r2SCAN+D4 gives GaS2 (space group P-1) a unit-cell volume of 134.2 Å³, a number of atoms in the cell of 6 and a volume per atom of 22.37 Å³.
PET-OMAD-S (machine-learned potential) predicts that AgInTe2 (space group P-4m2) has a unit-cell volume (4 atoms) of 132.6 Å³.
DFT-r2SCAN predicts that La₂MnN₃ (space group P1, No. 1) has a unit-cell volume of 367.0 Å³, a number of atoms in the cell of 24 and a volume per atom of 15.29 Å³.
DFT-r2SCAN gives BaAu₂SiSe₄ (space group I222, No. 23) a unit-cell volume (16 atoms) of 445.9 Å³ and a volume per atom of 27.87 Å³.
DFT-PBEsol predicts that KNaAl₂Po₃Te (space group C2, No. 5) has a unit-cell volume (Z = 2) of 501.1 Å³.
DFT-r2SCAN gives WMo₂Te₂O₁₅ (space group Cc, No. 9) a unit-cell volume (80 atoms) of 979.2 Å³.
HSEsol gives CdInSbTe (space group R3m, No. 160) a unit-cell volume (hexagonal axes) of 407.8 Å³ and a number of atoms in the cell of 12.
DFT-PBEsol gives Ba₂SrMnO₆ (space group Fm-3m, No. 225) a unit-cell volume (Z = 4) of 582.7 Å³.
r2SCAN+D3(BJ) predicts that γ-InSe (space group R3m) has a unit-cell volume (hexagonal axes, 12 atoms) of 354.8 Å³ and a volume per atom of 29.56 Å³.
PET-OMat-S (machine-learned potential) predicts that LaPd4Al3 (space group R-3m) has a unit-cell volume (hexagonal axes, 24 atoms) of 431.6 Å³.
r2SCAN+rVV10 predicts that Li5ZnSnSb (space group R3m) has a unit-cell volume (hexagonal axes) of 817.9 Å³, a number of atoms in the cell of 48 and a volume per atom of 17.04 Å³.
r2SCAN+D3(BJ) predicts that Ba3SiS4O (space group R3m) has a unit-cell volume (hexagonal axes) of 744.6 Å³, a number of atoms in the cell of 27 and a volume per atom of 27.58 Å³.
TPSS gives Pd2In (space group Fd-3m) a unit-cell volume of 423.1 Å³ and a number of atoms in the cell of 24.
DFT-PBE predicts that Sc2Cr17C2 (space group C2/m) has a unit-cell volume of 520.4 Å³ and a number of atoms in the cell of 42.
SevenNet-0 (machine-learned potential) predicts that HfRuN₂ (space group P-6m2, No. 187) has a unit-cell volume (4 atoms) of 44.24 Å³ and a volume per atom of 11.06 Å³.
DFT-r2SCAN predicts that Au₂InSbO₄ (space group P2/m, No. 10) has a unit-cell volume of 127.4 Å³ and a number of formula units Z of 1.
MACE-MPA-0 (machine-learned potential) predicts that Co4Ni5 (space group I4/mmm) has a unit-cell volume of 197.0 Å³ and a number of formula units Z of 2.
r2SCAN+rVV10 gives GdMg₇Hg₂₄SbTe₃₁ (space group R3m, No. 160) a unit-cell volume (hexagonal axes) of 6561 Å³ and a number of formula units Z of 3.
DFT-r2SCAN gives Ti₃Mo₂Co (space group P4/mmm, No. 123) a unit-cell volume of 89.55 Å³ and a number of atoms in the cell of 6.
SOGGA gives LuRuIrGa₂ (space group I-4m2, No. 119) a unit-cell volume (10 atoms) of 170.2 Å³ and a volume per atom of 17.02 Å³.
DFT-r2SCAN predicts that Mg₂Zn₂Se₃Te (space group C2, No. 5) has a unit-cell volume of 416.4 Å³ and a number of formula units Z of 2.
DFT-r2SCAN predicts that Hf₂Rh₅Sn (space group Pbam, No. 55) has a unit-cell volume (Z = 2) of 252.8 Å³.
MACE-MPA-0 (machine-learned potential) predicts that K₂Al₂Se₃S (space group Pm, No. 6) has a unit-cell volume of 256.7 Å³ and a number of formula units Z of 1.
r2SCAN+D3(BJ) gives Ca₃V₂O₈ (space group C2/m, No. 12) a unit-cell volume of 329.9 Å³, a number of formula units Z of 2 and a volume per atom of 12.69 Å³.